First-principles data

## Sc2TiAlN in P4/mmm
r2SCAN results
resistivity times mean free path along worst axis: 20.3 ×10⁻¹⁶ Ω m²

## Ba3Ge5 in Cmcm, no. 63
r2SCAN results
resistivity times mean free path along worst axis: 40.9 ×10⁻¹⁶ Ω m²

## Sn4Cu2NbZr in P4mm, no. 99
r2SCAN results
resistivity times mean free path along worst axis: 76.6 ×10⁻¹⁶ Ω m²

## Ga12Zn6Mg in R-3, no. 148
r2SCAN results
resistivity times mean free path along worst axis: 14.2 ×10⁻¹⁶ Ω m²

## PbTi2C in P6_3/mmc, no. 194
r2SCAN results
resistivity times mean free path along worst axis: 40.3 ×10⁻¹⁶ Ω m²

## Ag11Sr3 in Immm, no. 71
r2SCAN results
resistivity times mean free path along worst axis: 19.9 ×10⁻¹⁶ Ω m²

## NiRh2Sn6 in P21/c
r2SCAN results
resistivity times mean free path along worst axis: 32.8 ×10⁻¹⁶ Ω m²

## RhNbTe2 in P2_1/c, no. 14
r2SCAN+rVV10 results
resistivity times mean free path along worst axis: 153 ×10⁻¹⁶ Ω m²

## La2AuZn3 in Fmmm
r2SCAN results
resistivity times mean free path along worst axis: 17.5 ×10⁻¹⁶ Ω m²

## La7Y2 in P-31m
r2SCAN results
resistivity times mean free path along worst axis: 24.1 ×10⁻¹⁶ Ω m²
spin polarisation of current: -17 %

## Al3Ga4 in P6_3/m, no. 176
r2SCAN results
resistivity times mean free path along worst axis: 18.4 ×10⁻¹⁶ Ω m²

## Bi8AuPd3 in R-3, no. 148
r2SCAN+rVV10 results
resistivity times mean free path along worst axis: 21.0 ×10⁻¹⁶ Ω m²

## Ga2Ni3Mg in P6_3/mmc, no. 194
r2SCAN results
resistivity times mean free path along worst axis: 18.6 ×10⁻¹⁶ Ω m²

## Nb5AmK4O15 in C2/m, no. 12
r2SCAN results
resistivity times mean free path along worst axis: 40.4 ×10⁻¹⁶ Ω m²
spin polarisation of current: -48 %

## ZnCu3Ge in R-3m, no. 166
r2SCAN results
resistivity times mean free path along worst axis: 19.9 ×10⁻¹⁶ Ω m²

## Au2CaGe in Cmcm, no. 63
r2SCAN results
resistivity times mean free path along worst axis: 33.6 ×10⁻¹⁶ Ω m²

## TaNb3Ni2 in Fmm2
r2SCAN results
resistivity times mean free path along worst axis: 12.1 ×10⁻¹⁶ Ω m²

## Hf4C2PS in P-6m2, no. 187
r2SCAN results
resistivity times mean free path along worst axis: 38.4 ×10⁻¹⁶ Ω m²

## Zn3Au4Ni in P4/mmm, no. 123
r2SCAN results
resistivity times mean free path along worst axis: 10.3 ×10⁻¹⁶ Ω m²

## MoRuP in P-62m
r2SCAN results
resistivity times mean free path along worst axis: 27.5 ×10⁻¹⁶ Ω m²
spin polarisation of current: 10 %

## Ga2In2MgBa in P-3m1, no. 164
r2SCAN results
resistivity times mean free path along worst axis: 27.1 ×10⁻¹⁶ Ω m²

## SrCaCu2Si2 in P-3m1
r2SCAN results
resistivity times mean free path along worst axis: 78.3 ×10⁻¹⁶ Ω m²

## In4Pt4Y in P6_3/mmc, no. 194
r2SCAN results
resistivity times mean free path along worst axis: 54.8 ×10⁻¹⁶ Ω m²

## YMnRuSi2 in I-4m2
r2SCAN results
resistivity times mean free path along worst axis: 22.1 ×10⁻¹⁶ Ω m²
spin polarisation of current: 43 %

## AgCu2Y3 in P4/mmm, no. 123
r2SCAN results
resistivity times mean free path along worst axis: 14.8 ×10⁻¹⁶ Ω m²

## SnCuRu2Sc4 in R-3m, no. 166
r2SCAN results
resistivity times mean free path along worst axis: 16.5 ×10⁻¹⁶ Ω m²

## Tc2NbZr in P4/mmm, no. 123
r2SCAN results
resistivity times mean free path along worst axis: 8.86 ×10⁻¹⁶ Ω m²

## InHf2 in I4/mmm, no. 139
r2SCAN results
resistivity times mean free path along worst axis: 16.9 ×10⁻¹⁶ Ω m²

## Ta3MoCr8 in P3m1
r2SCAN results
resistivity times mean free path along worst axis: 14.2 ×10⁻¹⁶ Ω m²

## Ti2Au2In in P4/mbm
r2SCAN results
resistivity times mean free path along worst axis: 46.9 ×10⁻¹⁶ Ω m²

## Sc2GaGe in P21/m
r2SCAN results
resistivity times mean free path along worst axis: 39.8 ×10⁻¹⁶ Ω m²

## BiSr2Sb2 in Immm, no. 71
r2SCAN+rVV10 results
resistivity times mean free path along worst axis: 168 ×10⁻¹⁶ Ω m²